Simulation summary

## WAs (Pnma, #62)
r2SCAN+rVV10 results
unit cell volume (8 atoms): 129.4 Å³

## Ga2BSb3 (Imm2, #44)
r2SCAN meta-GGA results
unit cell volume (12 atoms): 298.3 Å³

## NiGeSb (Pbca, #61)
r2SCAN+rVV10 results
unit cell volume (Z = 8): 423.4 Å³

## TiNbVN3 (P3m1, #156)
DFT (PBE) results
unit cell volume (Z = 1): 58.87 Å³
volume per atom: 9.811 Å³

## Ba3YMo2O9 (C2/m, #12)
r2SCAN+U results
unit cell volume (Z = 4): 895.2 Å³

## Ge2Si11C (Imm2)
r2SCAN meta-GGA results
unit cell volume (Z = 2): 527.1 Å³

## SnNbO4 (Cm, #8)
HSEsol results
unit cell volume (24 atoms): 308.2 Å³
volume per atom: 12.84 Å³

## TaWC2 (P4/mmm, #123)
DFT (PBEsol) results
unit cell volume (Z = 1): 42.43 Å³

## fergusonite LaNbO4
HSE06 hybrid DFT results
remark: doubtful: the cell's symmetry or starting geometry may have kept it from a lower structure
unit cell volume (Z = 4): 338.5 Å³
volume per atom: 14.10 Å³

## NiGaCrO4 (P4122, #91)
r2SCAN meta-GGA results
unit cell volume (Z = 4): 281.4 Å³
volume per atom: 10.05 Å³

## Zr3Ag2PdAl3 (P-62m, #189)
OFR2 results
unit cell volume: 162.0 Å³
number of atoms in the cell: 9

## ordered Y3Zn2Al0.5Ga0.5 (C2/m, #12)
SevenNet-0 (machine-learned potential) results
unit cell volume (24 atoms): 554.7 Å³

## MoSn4S10 (C2/m, #12)
rVV10 results
unit cell volume (30 atoms): 685.6 Å³

## RuCo2Ga (Fm-3m, #225)
TPSS results
unit cell volume: 197.1 Å³
number of formula units Z: 4

## TaNi3 (P21/m, #11)
HSE06 hybrid DFT results
unit cell volume (Z = 4): 191.0 Å³

## RbTlSc2S4 (P-6m2)
SevenNet-0 (machine-learned potential) results
unit cell volume (8 atoms): 194.0 Å³

## NbCo3 (P63/mmc, #194)
MACE-MPA-0 (machine-learned potential) results
unit cell volume: 97.75 Å³
number of formula units Z: 2
volume per atom: 12.22 Å³

## K2Na6PdGa (P4/nmm, #129)
r2SCAN meta-GGA results
unit cell volume (Z = 2): 780.2 Å³

## fluorite-type CrO2 (Fm-3m)
DFT (PBEsol) results
unit cell volume: 100.9 Å³
number of formula units Z: 4
volume per atom: 8.410 Å³

## BaO (P63/mmc, #194)
DFT (PBE) results
unit cell volume (4 atoms): 100.7 Å³
volume per atom: 25.18 Å³

## Mg18GeSe13S6 (R-3, #148)
r2SCAN+rVV10 results
unit cell volume (hexagonal axes): 2226 Å³
number of formula units Z: 3

## CmO2 (Fm-3m, #225)
DFT (PBEsol) results
unit cell volume: 153.3 Å³
number of atoms in the cell: 12
volume per atom: 12.78 Å³

## Hf4Zr2S3 (P-1, #2)
PET-MAD-S 1.6 (machine-learned potential) results
unit cell volume (9 atoms): 177.0 Å³
volume per atom: 19.66 Å³

## ordered Mg0.25Cd0.75Te (Pm, #6)
PET-OMat-S (machine-learned potential) results
unit cell volume (8 atoms): 286.9 Å³

## C22H34N2Ni2O20 (P-1)
r2SCAN+rVV10 results
unit cell volume (Z = 1): 686.4 Å³

## Ga5InN6 (P2/m, #10)
DFT (PBEsol) results
unit cell volume: 119.6 Å³
number of atoms in the cell: 12

## Na2ZnCoO4 (Pc, #7)
r2SCAN meta-GGA results
unit cell volume (Z = 2): 214.1 Å³

## LaZnGe (P-6m2, #187)
HSEsol results
unit cell volume (3 atoms): 67.90 Å³

## HfMoC2 (R3m)
r2SCAN meta-GGA results
unit cell volume (hexagonal axes, Z = 3): 136.9 Å³
volume per atom: 11.41 Å³

## LaHCl2 (R3m, #160)
BLYP+D3 results
unit cell volume (hexagonal axes): 271.4 Å³
number of atoms in the cell: 12

## Ni9Ga2S2 (I-4m2, #119)
r2SCAN meta-GGA results
unit cell volume: 311.2 Å³
number of atoms in the cell: 26

## Nb2C3 (Cmcm, #63)
r2SCAN meta-GGA results
unit cell volume (Z = 4): 203.7 Å³